First-principles data

B11 TiAu (space group P4/nmm, #129), +1.6% uniaxial strain along [001] by r2SCAN meta-GGA → mean strain normal to the load axis -0.628 %
Nb3TeI7 (space group P3m1), +1.6% uniaxial strain along [11-20] by r²SCAN+D3(BJ) → mean strain normal to the load axis -0.336 %
Al6P3AsSb2 (space group P3m1, #156), -0.5% uniaxial strain along [0001] by r2SCAN meta-GGA → mean strain normal to the load axis 0.099 %
BaSi2 (space group P6/mmm, #191), +0.5% uniaxial strain along [11-20] by r2SCAN meta-GGA → mean strain normal to the load axis -0.220 %
InAl2N3 (space group P3m1), +2% uniaxial strain along [0001] by r2SCAN meta-GGA → mean strain normal to the load axis -0.378 %
Hg3Zn5S6Te2 (space group P3m1, #156), +1% uniaxial strain along [0001] by r2SCAN meta-GGA → mean strain normal to the load axis -0.293 %
Ir2Rh3Ag (space group P3m1, #156), +1.5% uniaxial strain along [0001] by r2SCAN meta-GGA → mean strain normal to the load axis -0.400 %
NaCdF3 (space group R3c), -1% uniaxial strain along [11-20] by HSE06 hybrid DFT → mean strain normal to the load axis 0.391 %
TaTiCo2 (space group P4/mmm, #123), -1.5% uniaxial strain along [001] by r2SCAN meta-GGA → mean strain normal to the load axis 0.582 %
Hf3Al2B4 (space group R32), -1.6% uniaxial strain along [1-100] by r2SCAN meta-GGA → mean strain normal to the load axis 0.447 %